Within r²SCAN+U+rVV10, Cs3Fe2Cl9 (P-3m1) is found to have a density of 3.58 g/cm³.
Within r²SCAN, YAuO2 (R-3m) is found to have a calculated band gap of 3.02 eV.
Within r²SCAN, NaSrTlSn (F-43m) is found to have a shear modulus of 10.7 GPa and a Young's modulus of 29 GPa.
Within G0W0 from r²SCAN, In3AsSe3 (R3m) (start: r²SCAN) is found to have a least direct gap by G0W0 from r2SCAN of 1.61 eV and an excess of the least direct gap over the band gap by G0W0 from r2SCAN of 0.03 eV.